{"formula": "ZrTaSi", "sg": "Ima2", "xc": "DFT (PBE)", "conventional cell volume [Å³]": 212.2, "number of formula units Z": 4}
{"formula": "tetragonal RbCu4Bi3", "sg": "P4/mmm", "xc": "DFT (r2SCAN)", "volume of the conventional unit cell [Å³]": 188.6, "number of formula units Z": 1, "volume per atom [Å³]": 23.58}
{"formula": "rhombohedral NaSnSb", "sg": "R3m", "xc": "mBEEF", "cell volume V (hexagonal axes, 9 atoms) [Å³]": 284.5, "volume per atom [Å³]": 31.61}
{"formula": "tetragonal Rb2FeBr4", "sg": "I4/mmm", "xc": "DFT (PBEsol)", "remark": "not the ground state", "volume of the conventional unit cell (Z = 2) [Å³]": 444.1}
{"formula": "tetragonal CsPt5GaP2", "sg": "P4/mmm", "xc": "r2SCAN+rVV10", "unit cell volume [Å³]": 170.5, "number of atoms in the cell": 9}
{"formula": "rhombohedral In2TaS2", "sg": "R-3m", "xc": "vdW-DF-cx", "cell volume (hexagonal axes, 30 atoms) [Å³]": 648.0, "volume per atom [Å³]": 21.60}
{"formula": "Cd3ZnSSe3", "sg": "P3m1", "xc": "hybrid DFT (HSE06)", "volume of the conventional unit cell [Å³]": 213.4, "number of atoms in the cell": 8}
{"formula": "LiF", "sg": "Fm-3m", "xc": "r2SCAN+rVV10", "unit cell volume (Z = 4) [Å³]": 62.72, "volume per atom [Å³]": 7.840}
{"formula": "tetragonal Y2Cu2In", "sg": "P4/mbm", "xc": "DFT (r2SCAN)", "cell volume [Å³]": 210.8, "number of formula units Z": 2}
{"formula": "rhombohedral Pb4HgTe5", "sg": "R-3m", "xc": "r2SCAN+rVV10", "unit cell volume (hexagonal axes, Z = 3) [Å³]": 983.7}
{"formula": "monoclinic NbNi3", "sg": "P2_1/m", "xc": "DFT (r2SCAN)", "unit-cell volume (16 atoms) [Å³]": 192.7}
{"formula": "trigonal Lu2O2S (lutetium oxysulfide)", "sg": "P-3m1", "xc": "rev-vdW-DF2", "unit cell volume (5 atoms) [Å³]": 77.10}
{"formula": "tetragonal Fe2Co5Ni", "sg": "I4/mmm", "xc": "DFT (PBEsol)", "unit cell volume (16 atoms) [Å³]": 169.2}
{"formula": "RbNaHfO3", "sg": "Cmcm", "xc": "DFT (r2SCAN)", "unit cell volume (24 atoms) [Å³]": 397.9}
{"formula": "tetragonal Ti2FeIr2PdAl2", "sg": "P-4m2", "xc": "r2SCAN-L", "cell volume V [Å³]": 112.6, "number of atoms in the cell": 8, "volume per atom [Å³]": 14.08}
{"formula": "Ni7BeGe4", "sg": "Pm", "xc": "DFT (r2SCAN)", "unit cell volume [Å³]": 137.4, "number of atoms in the cell": 12}
{"formula": "hexagonal MnPtGa", "xc": "OFR2", "unit cell volume (6 atoms) [Å³]": 87.60}
{"formula": "AlB5N6", "sg": "P-62m", "xc": "PBE+D3(BJ)", "volume of the unit cell (12 atoms) [Å³]": 113.0, "volume per atom [Å³]": 9.418}
{"formula": "rhombohedral Ge6NbTe8", "sg": "R-3", "xc": "r2SCAN+rVV10", "unit cell volume (hexagonal axes) [Å³]": 1406, "number of formula units Z": 3}
{"formula": "tetragonal Al2PN", "sg": "P4/mmm", "xc": "DFT (PBEsol)", "volume of the unit cell (4 atoms) [Å³]": 49.68, "volume per atom [Å³]": 12.42}
{"formula": "monoclinic C2N4O4Te3", "sg": "C2/c", "xc": "r2SCAN+D3(BJ)", "volume of the unit cell (52 atoms) [Å³]": 912.0}
{"formula": "CV2", "sg": "P-3m1", "xc": "PET-MAD-S 1.6 (machine-learned potential)", "unit-cell volume (3 atoms) [Å³]": 32.23}
{"formula": "trigonal TiW5", "sg": "P-3m1", "xc": "DFT (PBEsol)", "unit-cell volume (6 atoms) [Å³]": 93.27, "volume per atom [Å³]": 15.54}
{"formula": "Ni6BC2", "sg": "P-62m", "xc": "MACE-MPA-0 (machine-learned potential)", "unit-cell volume [Å³]": 77.05, "number of atoms in the cell": 9, "volume per atom [Å³]": 8.561}